[rev-vdW-DF2] Se5Sn4Te3 (Pm): unit-cell volume = 365.4 Å³, number of formula units Z = 1, volume per atom = 30.45 Å³